DFT results

| compound | space group | case | functional | remark | result |
|---|---|---|---|---|---|
| L10 PdCd | - | - | DFT-r2SCAN | - | net magnetic moment 0.00 μB/atom |
| NbNiZn | P6₃/mmc, no. 194 | - | DFT-r2SCAN | metallic, and in good metals electrons carry most of the heat | bulk over shear modulus 2.17; longitudinal sound speed 5.76 km/s; transverse sound speed 3.07 km/s; mean sound speed 3.43 km/s; Debye temperature 427 K; minimum lattice thermal conductivity 1.2 W/(m K) |
| LaPd₆Si₄ | P6̄m2, no. 187 | - | DFT-r2SCAN | metallic, and in good metals electrons carry most of the heat | electronic thermal conductivity by Wiedemann Franz at 300 K 23 W/(m K); bulk over shear modulus 3.10; longitudinal sound speed 5.26 km/s; transverse sound speed 2.50 km/s; mean sound speed 2.81 km/s; Debye temperature 334 K; minimum lattice thermal conductivity 0.91 W/(m K) |
| RbICl₂ | R3̄m, no. 166 | - | DFT-PBEsol | - | lowest optical phonon at the zone centre (negative if imaginary) 27.19 cm⁻¹; mean electronic relative permittivity 3.481; long-wavelength refractive index (mean over directions) 1.866; birefringence (extraordinary less ordinary index) 0.496 |
| La₂CoPdN | P4/mmm, no. 123 | - | DFT-r2SCAN | - | mean spins with what they induce (Co) 1.15 μB |
| TiMn4Al3 | P4/mmm | - | DFT-r2SCAN | - | reflectance (450 nm) 46 %; reflectance (550 nm) 50 %; reflectance (633 nm) 52 %; reflectance (650 nm) 52 % |
| K₂SrHfTe₄ | P2/m, no. 10 | - | r2SCAN+rVV10 | - | nearest neighbours (Hf–Te) 2.89 Å; nearest neighbours (Sr–Te) 3.24 Å; nearest neighbours (K–Te) 3.37 Å |
| CsFeCr₂O₈ | C2/m, no. 12 | - | r2SCAN+U | - | energy above hull 0.0 meV/atom; density 3.42 g/cm³ |
| Ca₂Mo₃O₈ | P1̄, no. 2 | - | r2SCAN+U | - | bulk modulus 124 GPa |
| CaPdBN(001) surface | P4/nmm, no. 129 | top layer CaN, then B | DFT-r2SCAN | - | work function 1.87 eV |
| Y₄Au₃Ge | Pmm2, no. 25 | - | DFT-r2SCAN | - | absorption of a small sphere in water (400 to 700 nm) 25 μm²/μm³; absorption of a small sphere in water (700 to 1350 nm) 6.1 μm²/μm³ |
| Cd₂SnGeP₄ | I4̄, no. 82 | - | DFT-r2SCAN | - | computed band gap 1.01 eV |